Crystal, Space group, Functional, Result
Au4Ag2Cd3, "C2/m, #12", PET-OMAD-S (machine-learned potential), cell volume V (18 atoms) 323.4 Å³
Li (lithium metal), "Im-3m, #229", PBE, volume of the conventional unit cell (2 atoms) 40.64 Å³; volume per atom 20.32 Å³
CuBSe2, "Pna21, #33", PBEsol, unit cell volume (16 atoms) 266.3 Å³
Mg2Hg3Te5, I-4m2, r2SCAN, conventional cell volume 696.1 Å³; number of formula units Z 2
Eu2RhSi3, "Pmm2, #25", r2SCAN, cell volume 127.9 Å³; number of atoms in the cell 6
Pb6Se5S, "P-62m, #189", PBEsol, cell volume 339.8 Å³; number of formula units Z 1
PtRhCu2, "I-4m2, #119", PBE, unit cell volume 108.9 Å³; number of atoms in the cell 8; volume per atom 13.61 Å³
Sr2AlWO6, Fm-3m, r2SCAN, unit cell volume (Z = 4) 464.4 Å³; volume per atom 11.61 Å³
InVSe2, P-6m2, r2SCAN, conventional cell volume (4 atoms) 87.09 Å³
La2ScTiGe2, "Immm, #71", r2SCAN, volume of the unit cell (Z = 2) 300.5 Å³
Hg2Cd4S3Se3, "P3m1, #156", Stillinger-Weber (force field), volume of the conventional unit cell 315.9 Å³; number of formula units Z 1
Fe3Rh, "P4/mmm, #123", r2SCAN, unit cell volume (Z = 1) 50.28 Å³
Ga7AlSe5S3, P3m1, rev-vdW-DF2, unit cell volume 380.1 Å³; number of formula units Z 1; volume per atom 23.76 Å³
CmAsO4, "I41/a, #88", r2SCAN, unit cell volume 301.2 Å³; number of atoms in the cell 24
rocksalt tin monosulfide, "Fm-3m, #225", PET-OMat-S (machine-learned potential), cell volume V (8 atoms) 200.0 Å³
Ag2CuSnS4, "I-42m, #121", r2SCAN, unit cell volume 352.8 Å³; number of formula units Z 2; volume per atom 22.05 Å³
Pb3CdSSe3, "Cm, #8", HSE06, unit cell volume (16 atoms) 433.2 Å³; volume per atom 27.07 Å³
MgRuGa, "I4mm, #107", LDA, unit-cell volume 88.50 Å³; number of formula units Z 2
Ru2P2SeS, "P21, #4", r2SCAN, cell volume V (12 atoms) 191.3 Å³; volume per atom 15.94 Å³
K2ScInO4, P-6m2, HSE06, unit cell volume 226.4 Å³; number of formula units Z 2; volume per atom 14.15 Å³
CoFe, "Cm, #8", MEAM (force field), unit-cell volume 138.2 Å³; number of formula units Z 6; volume per atom 11.52 Å³
LuNiGa5, "P4/mmm, #123", r2SCAN, unit-cell volume (Z = 1) 116.0 Å³; volume per atom 16.57 Å³
Sr3FeO, "Pm-3m, #221", N12, unit cell volume 130.6 Å³; number of formula units Z 1; volume per atom 26.11 Å³
Li2ZrMoO4, "P-6m2, #187", PBE, unit cell volume (8 atoms) 82.27 Å³